Ru2Ni2GeSi [P4mm]; rev-vdW-DF2; cell volume (6 atoms): 76.42 Å³
intermetallic Ba3Mg2Cu2Bi4 [P-3m1]; PBE0; cell volume (11 atoms): 354.9 Å³
TaHfCN [P3m1]; DFT-r2SCAN; cell volume: 45.52 Å³; number of formula units Z: 1; volume per atom: 11.38 Å³
intermetallic Hf3Zn [Pmm2]; SevenNet-l3i5 (machine-learned potential); cell volume: 82.11 Å³; number of atoms in the cell: 4